Computed values

We ran DFT (r2SCAN) on Ca₂Au₃ in Immm, #71 and found that its bare plasma frequency ωpl is 5.10 eV, its root-mean-square Fermi velocity is 7.72 ×10⁵ m/s, its interconnect figure of merit ρλ is 15.7 ×10⁻¹⁶ Ω m², its ħω_p,min is 4.58 eV, its highest plasma frequency ωp in any direction is 5.94 eV and its best-axis ρλ is 12.0 ×10⁻¹⁶ Ω m².

When CuPd₃Se₆ in R3, #146 is calculated with DFT (r2SCAN), the bare plasma frequency ωpl is 2.75 eV, the root-mean-square Fermi velocity is 3.42 ×10⁵ m/s, the interconnect figure of merit ρλ is 23.7 ×10⁻¹⁶ Ω m², the ħω_p,min is 2.53 eV, the highest plasma frequency ωp in any direction is 2.86 eV and the best-axis ρλ is 21.8 ×10⁻¹⁶ Ω m².